First-principles data

Q: What does r²SCAN+rVV10 give for a Cu(110) contact to 1L-MoTe₂?
A: The unrelaxed work of separation is 1.031 J/m², the spacing is 2.421 Å, the work function of the contact is 4.473 eV and the change of vacuum level on adding the sheet is -0.302 eV.

Task: estimate the r²SCAN+rVV10 result for monolayer MoTe2 on Cr(110).
Answer: unrelaxed work of separation 1.65 J/m², spacing 2.46 Å, work function of the contact 4.92 eV and change of vacuum level on adding the sheet -0.584 eV

Q: What does r²SCAN+rVV10 give for monolayer HfSe2 on Ca2N?
A: The unrelaxed work of separation is 1.75 J/m², the spacing is 2.51 Å, the work function of the contact is 3.57 eV and the change of vacuum level on adding the sheet is 1.12 eV.

Q: What does r²SCAN+rVV10 give for a PtTe contact to 1L-MoSi₂N₄?
A: The unrelaxed work of separation is 0.301 J/m², the spacing is 3.51 Å, the work function of the contact is 4.76 eV and the change of vacuum level on adding the sheet is -0.175 eV.

Q: What does r²SCAN+rVV10 give for a VS₂ contact to 1L-BiOI?
A: The unrelaxed work of separation is 0.264 J/m², the spacing is 3.378 Å and the work function of the contact is 5.674 eV.

Q: What does r²SCAN+rVV10 give for a NiAl(110) contact to 1L-WS₂?
A: The unrelaxed work of separation is 0.608 J/m², the spacing is 2.51 Å, the work function of the contact is 4.81 eV and the change of vacuum level on adding the sheet is -0.238 eV.

Task: estimate the r²SCAN+rVV10 result for an IrTe₂ contact to 1L-HfS₂.
Answer: unrelaxed work of separation 0.275 J/m², spacing 3.34 Å and work function of the contact 5.13 eV

Task: estimate the r²SCAN+rVV10 result for a graphite contact to 1L-MoSe₂.
Answer: unrelaxed work of separation 0.327 J/m², spacing 3.54 Å, work function of the contact 4.30 eV and change of vacuum level on adding the sheet 0.218 eV

Task: estimate the r²SCAN+rVV10 result for an Ir(110) contact to 1L-WSSe (Se side down).
Answer: unrelaxed work of separation 1.70 J/m², spacing 2.32 Å and work function of the contact 4.85 eV

Task: estimate the r²SCAN+rVV10 result for a Ta(110) contact to 1L-PdS₂ (remark: the sheet didn't stay whole).
Answer: unrelaxed work of separation 6.17 J/m², spacing 1.80 Å, work function of the contact 5.00 eV and change of vacuum level on adding the sheet 0.495 eV

Task: estimate the r²SCAN+rVV10 result for monolayer Bi2Te3 on Ti(10-10) (remark: the sheet didn't stay whole).
Answer: unrelaxed work of separation 4.45 J/m², spacing 1.56 Å, work function of the contact 3.96 eV and change of vacuum level on adding the sheet 0.641 eV

Q: What does r²SCAN+rVV10 give for a Pd(111) contact to 1L-phosphorene (remark: the sheet didn't stay whole)?
A: The unrelaxed work of separation is 2.84 J/m², the spacing is 1.96 Å, the work function of the contact is 5.35 eV and the change of vacuum level on adding the sheet is -0.774 eV.

Q: What does r²SCAN+rVV10 give for monolayer WSi2N4 on ZrSiSe?
A: The unrelaxed work of separation is 0.306 J/m², the spacing is 3.34 Å, the work function of the contact is 4.90 eV and the change of vacuum level on adding the sheet is -0.0845 eV.

Task: estimate the r²SCAN+rVV10 result for monolayer PdSe2 on Ir(111) (remark: the sheet didn't stay whole).
Answer: unrelaxed work of separation 3.03 J/m², spacing 2.17 Å, work function of the contact 5.63 eV and change of vacuum level on adding the sheet -0.430 eV